First-principles data

Compound; Space group; Theory; Result
Hg2O2HBr; Cmmm; DFT-r2SCAN; "cell volume 232.4 Å³; number of atoms in the cell 12; volume per atom 19.37 Å³"
Ca3Hg2; P4/mbm; DFT-r2SCAN; cell volume (10 atoms) 301.6 Å³
AlV4S8; F-43m; vdW-DF3-opt2; "cell volume 877.2 Å³; number of atoms in the cell 52; volume per atom 16.87 Å³"
TaTi2W4Al; P4/mmm; DFT-PBE; "cell volume 130.0 Å³; number of atoms in the cell 8"
Cu9Be4AuSi4B2S20; P1; DFT-r2SCAN; "cell volume 650.4 Å³; number of formula units Z 1"
Rb2NpI5Cl; I4mm; r²SCAN+rVV10; cell volume (18 atoms) 764.6 Å³
cubic Laves phase YbAl2; -; MACE-MPA-0 (a learned potential that was trained on PBE), at its own relaxed structure and not DFT's; cell volume (24 atoms) 496.8 Å³
UNpCl8; I-4; r²SCAN+U; "cell volume (20 atoms) 517.8 Å³; volume per atom 25.89 Å³"